DFT results

ZrHf2B6 (space group P6/mmm, No. 191) was studied in PET-OMat-S (machine-learned potential), where its lowest optical phonon frequency at Γ (imaginary shown as negative) equals 173.7 1/cm. Within DFT-r2SCAN, CsLiNiF6 (space group P312, No. 149) is found to have a lowest optical phonon frequency at Γ (imaginary shown as negative) of 51.03 1/cm. Within DFT-r2SCAN, Ga2ZnGeN4 (space group I-4) is found to have a lowest optical phonon frequency at Γ (imaginary shown as negative) of 180.8 1/cm. Rb2Pd3Se4 (space group Fmmm) (on the lattice of Cs2Pd3Se4) was studied in DFT-r2SCAN, where its lowest optical phonon frequency at Γ (imaginary shown as negative) equals 37.91 1/cm. CaCu (space group Cmcm) was studied in DFT-PBEsol, where its lowest optical phonon frequency at Γ (imaginary shown as negative) equals 121.7 1/cm. Ti2HfVN4 (space group R3m) was studied in PET-OMat-S (machine-learned potential), where its lowest optical phonon frequency at Γ (imaginary shown as negative) equals 107.8 1/cm. CoPt8 (space group I4/mmm, No. 139) was studied in DFT-r2SCAN, where its lowest optical phonon frequency at Γ (imaginary shown as negative) equals 92.60 1/cm. ZrCu2Zn (space group Fm-3m, No. 225) was studied in DFT-r2SCAN, where its lowest optical phonon frequency at Γ (imaginary shown as negative) equals 136.2 1/cm.